When galena (lead sulfide) is calculated with WC, the unit-cell volume (Z = 4) is 208.1 Å³.
When NiIrGe2 [Pmn21] is calculated with DFT-r2SCAN, the unit-cell volume (8 atoms) is 116.8 Å³.
When cesium hexafluorotitanate [P-3m1] is calculated with DFT-r2SCAN, the unit-cell volume (Z = 1) is 165.2 Å³.
We ran PBE+D3(BJ) on antimony telluroiodide [P21/c] and found that its unit-cell volume (Z = 4) is 435.8 Å³.
When Li4GaBr5 [I4/m] is calculated with PET-OMat-S (machine-learned potential), the unit-cell volume is 470.2 Å³ and the number of atoms in the cell is 20.
We ran DFT-r2SCAN on LaAgTa2O7 [I-4m2] and found that its unit-cell volume is 324.5 Å³ and its number of formula units Z is 2.
We ran DFT-HSE06 on SrCaRe2O6 [Pmc21] and found that its unit-cell volume is 241.8 Å³ and its number of formula units Z is 2.
We ran HSE12 on In2GaAl2Sb5 [R3m] and found that its unit-cell volume (hexagonal axes) is 938.5 Å³ and its number of atoms in the cell is 30.